DFT results

With r2SCAN+D3(BJ), we obtain for SrSb$_2$Sc$_2$O$_7$ [#155] a cell volume V (hexagonal axes, 36 atoms) of 650.4 Å³. With r2SCAN meta-GGA, we obtain for CsAuZnSe$_2$ [#67] a cell volume V (20 atoms) of 585.7 Å³ and a volume per atom of 29.28 Å³. With BEEF-vdW, we obtain for LiAlO2 [P41212] a cell volume V (Z = 4) of 172.6 Å³ and a volume per atom of 10.79 Å³. Calculations on MgIr3 [Imm2] with r2SCAN meta-GGA yield a cell volume V of 115.1 Å³, a number of formula units Z of 2 and a volume per atom of 14.39 Å³. Calculations on YMn4Si2 [P42/mnm, No. 136] with r2SCAN meta-GGA yield a cell volume V of 224.1 Å³ and a number of atoms in the cell of 14. With r2SCAN meta-GGA, we obtain for TlCu$_5$Se$_3$ [#1] a cell volume V (Z = 2) of 335.5 Å³. Calculations on Mo$_3$Ni [#223] with HISS yield a cell volume V of 111.8 Å³, a number of formula units Z of 2 and a volume per atom of 13.98 Å³. With r2SCAN+rVV10, we obtain for MgCd3Te4 [I-42m] a cell volume V (16 atoms) of 548.5 Å³. Calculations on alpha-cristobalite SiO2 [P41212] with r2SCAN meta-GGA yield a cell volume V (Z = 4) of 172.1 Å³. With r2SCAN meta-GGA, we obtain for LiIr$_2$Si$_2$ [#139] a cell volume V of 156.4 Å³, a number of formula units Z of 2 and a volume per atom of 15.64 Å³. With r2SCAN meta-GGA, we obtain for MnCr$_3$O$_6$ [#4] a cell volume V of 194.6 Å³ and a number of formula units Z of 2. With OFR2, we obtain for ScOF [#216] a cell volume V of 127.4 Å³ and a number of formula units Z of 4. Calculations on SrRhGe$_3$ [#107] with r2SCAN+SOC yield a cell volume V of 201.3 Å³ and a number of atoms in the cell of 10. With HSE06 hybrid DFT, we obtain for NaPbSmO4 [P4122] a cell volume V of 451.6 Å³, a number of formula units Z of 4 and a volume per atom of 16.13 Å³. Calculations on Ca$_2$HfTiO$_6$ [#14] with r2SCAN meta-GGA yield a cell volume V of 238.8 Å³ and a number of formula units Z of 2. With r2SCAN+rVV10, we obtain for KFe2AuTe4 [P2] a cell volume V (Z = 1) of 257.3 Å³ and a volume per atom of 32.16 Å³. Calculations on Rb3K5O4 [Cm] with r2SCAN meta-GGA yield a cell volume V of 554.2 Å³ and a number of formula units Z of 2. Calculations on ordered HfIn$_{0.5}$Ga$_{0.5}$ [#38] with PET-OMat-S (machine-learned potential) yield a cell volume V (8 atoms) of 163.7 Å³ and a volume per atom of 20.46 Å³. With SevenNet-l3i5 (machine-learned potential), we obtain for MgYCo4 [F-43m] a cell volume V (Z = 4) of 346.5 Å³. Calculations on CuGaSSe [#9] with DFT (PBEsol) yield a cell volume V (Z = 4) of 321.3 Å³. Calculations on Nb2Ru3Al [Cmmm] with r2SCAN+SOC yield a cell volume V of 179.4 Å³ and a number of formula units Z of 2. With r2SCAN meta-GGA, we obtain for Sr2Mg(CO3)3 [P31c] a cell volume V (Z = 2) of 369.9 Å³. Calculations on Cu$_3$GaO$_6$ [#12] with r2SCAN meta-GGA yield a cell volume V of 221.4 Å³ and a number of atoms in the cell of 20. Calculations on LaIrH$_6$ [#166] with vdW-DF-cx yield a cell volume V (hexagonal axes) of 218.0 Å³ and a number of atoms in the cell of 24. With DFT (PBEsol), we obtain for ordered InP$_{0.75}$As$_{0.25}$ [#166] a cell volume V (hexagonal axes, 24 atoms) of 501.8 Å³ and a volume per atom of 20.91 Å³. With r2SCAN+rVV10, we obtain for TlCl [Pm-3m] a cell volume V of 54.60 Å³ and a number of formula units Z of 1. Calculations on Li3AcAs2 [P-3m1] with r2SCAN+SOC yield a cell volume V (Z = 1) of 123.0 Å³ and a volume per atom of 20.51 Å³. Calculations on In$_5$N$_2$As$_3$ [#160] with PET-OMat-S (machine-learned potential) yield a cell volume V (hexagonal axes, Z = 3) of 712.4 Å³. With DFT (PBEsol), we obtain for AlTe [#12] a cell volume V of 97.03 Å³ and a number of atoms in the cell of 4. Calculations on Cs2RbGaOS2 [P2_1/c, #14] with r2SCAN meta-GGA yield a cell volume V (Z = 4) of 868.0 Å³. Calculations on YbSn [#123] with r2SCAN meta-GGA yield a cell volume V of 52.80 Å³ and a number of atoms in the cell of 2. With r2SCAN meta-GGA, we obtain for Yb$_4$Mg$_3$Ga [#229] a cell volume V of 425.6 Å³ and a number of atoms in the cell of 16.